Within G0W0@r2SCAN (with r2SCAN's spin-orbit coupling added), Ca4Nb2O9 (P-3c1) is found to have a calculated lowest direct energy gap at the G0W0 level including spin–orbit interaction of 6.37 eV and a smallest vertical gap minus band gap by single-shot GW including spin-orbit effects of 0.00 eV.

Within G0W0@r2SCAN (with r2SCAN's spin-orbit coupling added), TaSb3O8 (Pc, no. 7) is found to have a calculated lowest direct energy gap at the G0W0 level including spin–orbit interaction of 4.34 eV and a smallest vertical gap minus band gap by single-shot GW including spin-orbit effects of 0.27 eV.